Calculated properties

Task: estimate the r²SCAN+SOC result for negative charge carriers (e⁻) in trigonal CIPSe (P-31c) (remark: The undoped crystal's own electrons and holes change the coefficient by 10 μV/K or more up to 10¹⁸ per cm³ at 600 K and up to 10¹⁹ at 900 K, and the second set's often at heavier doping and lower temperature too. Those values hang on the gap, and on giving electrons and holes the same relaxation time. r2SCAN usually makes a gap too narrow).
Answer: Seebeck coefficient at room temperature and a carrier concentration of 1e+18 cm⁻³ -293 uV/K, Seebeck coefficient at room temperature and a carrier concentration of 1e+19 cm⁻³ -120 uV/K and Seebeck coefficient at room temperature and a carrier concentration of 1e+20 cm⁻³ -57 uV/K

Task: estimate the r2SCAN meta-GGA result for Ni2PdSi2 (P4/mbm).
Answer: average volume per atom 11.9 Å³ per atom

Task: estimate the r2SCAN meta-GGA result for tetragonal BaIr2Si2 (I4/mmm).
Answer: G-modulus 63 GPa and Young's modulus E 151 GPa

Q: What does r2SCAN meta-GGA give for tetragonal La5Ga2As (I4/mcm)?
A: The average volume per atom is 28.9 Å³ per atom.

Task: estimate the r2SCAN meta-GGA result for CaNi4P2 (P42/mnm).
Answer: total magnetic moment per atom 0.00 μB per atom

Q: What does MACE-MPA-0 (machine-learned potential) give for tetragonal MnPtGa2 (P4/mmm) (remark: not the ground state)?
A: The modulus of rigidity (Hill average) is 46.83 GPa, the VRH Young's modulus is 127.1 GPa, the elastic stiffness coefficient c11 is 247.9 GPa, the elastic stiffness coefficient c12 is 69.91 GPa, the elastic stiffness coefficient c13 is 124.8 GPa and the elastic stiffness coefficient c33 is 196.3 GPa.

Task: estimate the r²SCAN+SOC result for negative charge carriers (e⁻) in tetragonal calcium hydride bromide (P4/nmm).
Answer: Seebeck coefficient at room temperature and a carrier concentration of 1e+18 cm⁻³ -484 uV/K, Seebeck coefficient at room temperature and a carrier concentration of 1e+19 cm⁻³ -290 uV/K, Seebeck coefficient at room temperature and a carrier concentration of 1e+20 cm⁻³ -125 uV/K and Seebeck coefficient at room temperature and a carrier concentration of 1e+21 cm⁻³ -46 uV/K

Q: What does r²SCAN with HSE06 band edges give for C on O's site in calcite-type InBO3 (R-3c) (remark: further charges may be stable)?
A: The 0–0 transition energy for electron capture starting from charge state +2 is 2.63 eV and the classical barrier for nonradiative electron capture in the +2 charge state is 0.00 eV.

Q: What does RPBE give for tetragonal Ag2MgGeTe4(110) surface (I-4)?
A: The DFT-RPBE adsorption energy E_ads of H is 0.43 eV.

Task: estimate the r²SCAN+rVV10 result for monoclinic CuUI6 (C2).
Answer: total magnetic moment per atom 0.00 μB per atom

Task: estimate the r²SCAN+SOC result for monoclinic AgFe(SeO4)2 (C2/m).
Answer: anisotropy energy E_ani 0.19 meV per magnetic atom

Task: estimate the strained cells' stresses (r²SCAN+rVV10) result for tetragonal Ag2CdSnTe4 (I-4) (temperature: 600, bands: hse06, carriers: electrons, doping: 19).
Answer: P-wave modulus (AMSET input) 61 GPa

Q: What does r²SCAN+D3(BJ) give for monoclinic ordered Al3Te3.5Se0.5 (Pm) (at p = 1.5 GPa)?
A: The maximum distance from Al to its first-shell neighbors is 3.186 Å and the relative volume change is -4.756 %.

Q: What does r²SCAN+rVV10 give for the Th(100) (Fm-3m)/LiC(011) (Immm) interface (remark: this method failed a lab check: work of separation)?
A: The work of separation per unit area is 1.27 J/m2.

Q: What does r²SCAN+rVV10 give for amorphous Si65N18O9C8 (2.671 g/cc) (remark: a learned potential made the glass; this method failed its lab check; its conductivities tend to be low)?
A: The Allen–Feldman κ at 100 K is 0.429 W m⁻¹ K⁻¹, the Allen–Feldman κ at 150 K is 0.614 W m⁻¹ K⁻¹, the Allen–Feldman κ at 200 K is 0.731 W m⁻¹ K⁻¹, the Allen–Feldman κ at 250 K is 0.805 W m⁻¹ K⁻¹, the Allen–Feldman κ at 400 K is 0.912 W m⁻¹ K⁻¹ and the Allen–Feldman κ at 500 K is 0.943 W m⁻¹ K⁻¹.

Q: What does r2SCAN meta-GGA give for tetragonal zinc silicate (I-42d)?
A: The formation energy is -2.28 eV atom⁻¹.
Experimentally, Zn2SiO4 (R-3) has a formation enthalpy of -1636.7 kJ/mol (298 K).